compound, space group, functional, energy relative to the I4/mmm structure [meV/atom]
orthorhombic BaMg2P2, Fddd, PET-OMat-S (machine-learned potential), 22.31